TbHfTaN4 [Pnma] by r²SCAN (remark: 4f moments left out) -> magnetic moment 0.00 μB/formula unit
monoclinic Ge1 Sc6 [C2/m, no. 12] by r²SCAN -> magnetic moment 0.83 μB per formula unit
hexagonal Ag1 Co1 [P-6m2, no. 187] by SCAN (remark: another spin order may be lower) -> magnetic moment 1.76 μB/formula unit
orthorhombic Cu1 O4 S1 [Pnma, no. 62] by BLYP (remark: in its own antiferromagnetic order) -> total magnetic moment 0.00 μB/formula unit
tetragonal B2 Mn5 Si1 [I4/mcm, no. 140] by r²SCAN -> magnetic moment 9.7 μB per formula unit
rhombohedral Cl1 F4 H4 K1 [R3, no. 146] by r2SCAN+rVV10 -> magnetic moment per formula unit 0.00 μB
tetragonal Co3 Ni2 [P4/mmm, no. 123] by BEEF-vdW -> total spin moment per formula unit 6.35 μB
Mn3Co6Ga2Sn [P-3m1] by GGA-PBEsol (remark: another spin order may be lower) -> magnetic moment 13.19 μB/formula unit
orthorhombic Er1 Pt1 [Pnma, no. 62] by WC (remark: other calculations of this phase find no net moment) -> net magnetic moment 2.53 μB per formula unit
trigonal In3 Pd2 [P-3m1, no. 164] by r²SCAN -> magnetic moment 0.00 μB/formula unit
CoCu5 [C2/m] by OFR2 (remark: other calculations of this phase find no net moment) -> total magnetic moment 1.55 μB/formula unit
Ca3MgIr3 [Cmcm] by r²SCAN -> total magnetic moment 0.00 μB per formula unit
tetragonal Cu4 In1 Ti3 [P4/mmm, no. 123] by r²SCAN -> magnetic moment 2.35 μB/formula unit
rhombohedral Bi16 O48 Sb1 Sc15 [R3, no. 146] by r2SCANh -> total spin moment per formula unit 0.00 μB
tetragonal As3 Au1 Th4 [I4/mmm, no. 139] by r2SCAN+rVV10 -> net moment m per formula unit 0.00 Bohr magnetons
trigonal Co2 Cu1 [P-3m1, no. 164] by GGA-PBEsol (remark: other calculations of this phase find no net moment) -> net moment m per formula unit 3.15 Bohr magnetons
MnH2 [P42/mnm] by r²SCAN -> magnetic moment 3.3 μB per formula unit
rhombohedral Fe26 Pt3 [R-3m, no. 166] by r²SCAN -> magnetic moment 72.77 μB per formula unit
tetragonal Co2 Pd1 Pt4 [I4mm, no. 107] by AM05 (remark: another spin order may be lower) -> total magnetic moment 5.19 μB/formula unit
tetragonal Au12 Cu3 Mn1 [P4/mmm, no. 123] by r²SCAN -> magnetic moment per formula unit 0.00 μB
trigonal Mn4 Nb1 Zr1 [P-3m1, no. 164] by HISS (remark: another spin order may be lower) -> total magnetization 10.70 μB per formula unit
orthorhombic Cu1 K2 Sb1 [Cmcm, no. 63] by r2SCAN+rVV10 -> total magnetization 0.00 μB per formula unit
rhombohedral Al2 As1 Te1 [R-3m, no. 166] by r²SCAN -> magnetic moment 0.00 μB per formula unit
monoclinic O4 Sr1 W1 [P2₁/c, no. 14] by r2SCAN+rVV10 -> magnetic moment per formula unit 0.00 μB